Calculated properties

Ca3ZnCoO6 in R-3c, no. 167 by r2SCAN+U => magnetic polarization J 0.09 T
NaNpVCl6 in P-31c, no. 163 by r2SCAN+U => magnetic polarization J 0.34 T
Gd2Rh5B4 in Fmmm, no. 69 by r2SCAN => magnetic polarization J 1.14 T, spin polarization at E_F 37 %
Co3Ni2Pt4 in C2/m, no. 12 by r2SCAN => magnetic polarization J 0.92 T, spin polarization at E_F -65 %
FeCo2 in P2/m, no. 10 by r2SCAN => magnetic polarization J 2.29 T, spin polarization at E_F -63 %
CuAm2(SO4)2(TeO3)2 in P-1, no. 2 by r2SCAN+U => magnetic polarization J 0.43 T
ordered Y2In0.5Ga0.5 in P21/m, no. 11 by r2SCAN => magnetic polarization J 0.13 T, spin polarization at E_F 44 %
CaCuNpSe3 in Cmcm, no. 63 by r2SCAN => magnetic polarization J 0.32 T
Y3PdSi3 in Imm2 by r2SCAN => magnetic polarization J 0.041 T, spin polarization at E_F 7 %
Li3RhPa2Se6 in C2/m by r2SCAN => magnetic polarization J 0.091 T, spin polarization at E_F 100 %
Sr2CuZnO2Se2 in P3m1, no. 156 by r2SCAN => magnetic polarization J 0.046 T, spin polarization at E_F -46 %
LaNb2Fe9 in R-3m by r2SCAN => magnetic polarization J 1.25 T, spin polarization at E_F -4 %
VIBr3 in Pmn21, no. 31 by r2SCAN+U+rVV10 => magnetic polarization J 0.066 T
NiV5S8 in F-43m, no. 216 by r2SCAN => magnetic polarization J 0.43 T
Cr2Ni6Rh in Fmmm, no. 69 by r2SCAN => magnetic polarization J 0.36 T, spin polarization at E_F -18 %
C10H10CuN2O6P2 in P-1, no. 2 by r2SCAN+rVV10 => magnetic polarization J 0.037 T
Ca2YWO6 in P21/c, no. 14 by r2SCAN+U => magnetic polarization J 0.090 T
W3Cr13 in Amm2 by r2SCAN => magnetic polarization J 0.004 T, spin polarization at E_F -1 %
Cd(VO)2(PO4)2 in P21/c, no. 14 by r2SCAN+U => magnetic polarization J 0.13 T
C7H17EuO11 in P-1 by r2SCAN+rVV10 => magnetic polarization J 0.23 T
CaMnIrSi2 in I-4m2, no. 119 by r2SCAN => magnetic polarization J 0.38 T, spin polarization at E_F 7 %
La5Ga3 in I4/mcm, no. 140 by r2SCAN => magnetic polarization J 0.076 T, spin polarization at E_F 6 %
K2Zn3AlF12 in R-3m by r2SCAN => magnetic polarization J 0.042 T, spin polarization at E_F -14 %
Cr2Rh3Ir3 in Pmmm, no. 47 by r2SCAN => magnetic polarization J 0.30 T, spin polarization at E_F 37 %